formula & symmetry & case & theory & result \\
\hline
interface of CdMgS (Cd content 56.25%) with Hg$_{0.4375}$Zn$_{0.5625}$S$_{0.8125}$Se$_{0.1875}$ grown on ZnSe(001) & - & - & HSE06 + SOC & band offset CBM(Hg$_{0.4375}$Zn$_{0.5625}$S$_{0.8125}$Se$_{0.1875}$) − CBM(Cd$_{0.5625}$Mg$_{0.4375}$S) -0.706 eV; band offset VBM(Cd$_{0.5625}$Mg$_{0.4375}$S) − VBM(Hg$_{0.4375}$Zn$_{0.5625}$S$_{0.8125}$Se$_{0.1875}$) -0.676 eV; computed band gap E$_{g}$ of Cd$_{0.5625}$Mg$_{0.4375}$S 2.972 eV; computed band gap E$_{g}$ of Hg$_{0.4375}$Zn$_{0.5625}$S$_{0.8125}$Se$_{0.1875}$ 1.590 eV \\
CsCuS$_{4}$ & No. 19 & at 300 K & r²SCAN+rVV10 & phonon frequency below which 50% of the heat is carried for a grain size of 100 nm 36 cm-1; phonon frequency below which 90% of the heat is carried for a grain size of 100 nm 94 cm-1 \\
Na14Cd3Sb4O20 & P1 & - & HSE06 & computed smallest direct gap 3.54 eV \\
Ti$_{2}$IrPd$_{2}$PtAl$_{2}$ & No. 115 & - & r²SCAN & elastic modulus c$_{11}$ 279 GPa; elastic modulus c$_{12}$ 127 GPa; elastic modulus c$_{13}$ 196 GPa; elastic modulus c$_{33}$ 200 GPa; elastic modulus c$_{44}$ 66.4 GPa; elastic modulus c$_{66}$ 1.6 GPa \\
SnSi(PO$_{4}$)$_{2}$ & No. 12 & - & r²SCAN & energy above the convex hull 48 meV atom⁻¹; E$_{coh}$ per atom 5.44 eV atom⁻¹; calculated density 3.98 g cm⁻³; E$_{form}$ (SOC) -2.320 eV atom⁻¹ \\
ZnIn2Te4 & I-4 & (101) surface & r²SCAN+rVV10 & surface energy γ 0.47 J m⁻² \\
MgRh6Zn & C2/m & - & r²SCAN & reflectance at 450 nm 68 %; reflectance at 550 nm 68 %; reflectance at 633 nm 70 %; reflectance at 650 nm 70 % \\
Pt$_{7}$SnSb$_{2}$ & No. 139 & (100) face, 5.9 Å film & r²SCAN & surface energy γ 1.33 J m⁻² \\